[r2SCAN, at 300 K with vibrations] M-GdNbO4: volume at 300 K with vibrations by r2SCAN = 12.86 Å³ per atom